First-principles data

Task: estimate the PBEsol result for Sc3Mo4 (I4/mmm).
Answer: volume of the conventional unit cell (14 atoms) 253.4 Å³

Task: estimate the PBEsol result for rhombohedral K2InBiI6 (R3).
Answer: volume of the unit cell (hexagonal axes) 1359 Å³ and number of atoms in the cell 30

Q: What does SevenNet-l3i5 (machine-learned potential) give for monoclinic MgZn2Cd2O5 (Cm)?
A: The volume of the conventional unit cell is 280.6 Å³ and the number of formula units Z is 2.

Task: estimate the LDA result for Ga5PAs4 (I-4).
Answer: volume of the conventional unit cell (20 atoms) 433.4 Å³

Task: estimate the PBEsol result for monoclinic CoCu2 (C2/m).
Answer: volume of the unit cell 132.6 Å³ and number of formula units Z 4

Q: What does r2SCAN+rVV10 give for orthorhombic Hf3B3C (Cmcm)?
A: The unit cell volume is 321.7 Å³ and the number of formula units Z is 4.

Task: estimate the r2SCAN result for Fe5N (P2/m).
Answer: unit cell volume 796.3 Å³ and number of atoms in the cell 72

Q: What does WC give for wurtzite beryllium telluride?
A: The unit cell volume (Z = 2) is 88.58 Å³ and the volume per atom is 22.15 Å³.

Task: estimate the PET-MAD-S 1.6 (machine-learned potential) result for Sn3GeSi6 (R3m).
Answer: unit cell volume (hexagonal axes) 736.0 Å³, number of formula units Z 3 and volume per atom 24.54 Å³

Task: estimate the r2SCAN result for orthorhombic La2Cu5Al5 (Pmmm).
Answer: volume of the conventional unit cell (12 atoms) 207.0 Å³

Q: What does r2SCAN give for Sr2Cu2O5 (Pbam)?
A: The volume of the unit cell is 220.7 Å³ and the number of atoms in the cell is 18.

Q: What does r2SCAN give for monoclinic Pt6Be2Al7 (C2/m)?
A: The unit cell volume is 460.2 Å³, the number of formula units Z is 2 and the volume per atom is 15.34 Å³.

Q: What does LDA give for orthorhombic WMoN2 (Pnnm) (remark: doubtful: the cells may differ in a second way, such as a distortion that only some of them made, so their differences needn't come from the stated change)?
A: The unit cell volume is 78.02 Å³ and the number of formula units Z is 2.

Q: What does HSE12s give for trigonal CuPd2In3 (P-3m1)?
A: The volume of the conventional unit cell is 103.9 Å³, the number of atoms in the cell is 6 and the volume per atom is 17.31 Å³.

Task: estimate the r2SCAN+U result for monoclinic CoMnO3(OH) (Pc).
Answer: unit cell volume (Z = 2) 111.2 Å³

Q: What does PBE+D3(BJ) give for zinc-blende cadmium monosulfide?
A: The volume of the unit cell (Z = 4) is 202.4 Å³.

Task: estimate the MS-PBEl result for trigonal ZrTiNi2Au2Al2 (P3m1).
Answer: unit cell volume (8 atoms) 126.3 Å³

Q: What does PBEsol give for orthorhombic dititanium trioxide (Immm)?
A: The unit-cell volume is 102.7 Å³ and the number of atoms in the cell is 10.

Task: estimate the r2SCAN result for Ag2HgSnSe4 (Pmn21).
Answer: cell volume V (16 atoms) 451.2 Å³

Q: What does PBEsol give for tetragonal Th2Ag (I4/mcm)?
A: The unit-cell volume (12 atoms) is 321.3 Å³.

Q: What does PBEsol give for cubic HfIrSn (F-43m)?
A: The unit cell volume is 250.0 Å³ and the number of formula units Z is 4.

Q: What does PBE give for rhombohedral LiVO2 (R-3m)?
A: The unit cell volume (hexagonal axes, 12 atoms) is 103.7 Å³ and the volume per atom is 8.641 Å³.

Task: estimate the r2SCAN result for orthorhombic ErSc3O6 (I2_12_12_1).
Answer: unit cell volume (80 atoms) 997.6 Å³

Q: What does SevenNet-l3i5 (machine-learned potential) give for tetragonal Pt2NiAl3 (I-42d)?
A: The cell volume is 412.2 Å³ and the number of atoms in the cell is 24.